Simulation summary

- monoclinic IrMgNd2O6 (#14): r2SCAN meta-GGA formation energy from the elements -2.73 eV per atom
- orthorhombic CuYBaSe3 (#63): r2SCAN and r2SCAN+rVV10 optical dielectric constant 6.76, phonon contribution to the static permittivity 7.45, RI 2.60, birefringence magnitude 0.162, reflectance R (hν < E_g) 0.198, electronic polarizability volume 24.0 Å³ per formula unit
- rhombohedral UY3Cs3Se8 (#166): r2SCAN+rVV10 volume per atom 34.0 A^3/atom
- monoclinic RaSrO4 (#12): r2SCAN meta-GGA effective mass of holes in the a direction 1.1 m₀, m_h* (∥ b) 2.7 m₀
- rhombohedral cadmium(II) selenide (CdSe) (#166): r2SCAN+D3(BJ) calculated smallest direct gap 1.206 eV [experiment: CdSe (hexagonal, P63mc): band gap 1.75 eV]
- tetragonal ZnAu5Mg (#123): r2SCAN meta-GGA mean imaginary dielectric constant ε₂ due to interband transitions at wavelengths of 800 to 2500 nm 30
- orthorhombic titanium(III) oxide chloride (TiOCl) (#59): r2SCAN+U+rVV10 formation energy from the elements -2.66 eV per atom [experiment: formation enthalpy -184.2 kcal/mol (298 K)]
- hexagonal BiBaNa (#189): r2SCAN+rVV10 energy offset between the first and second valence bands 0.16 eV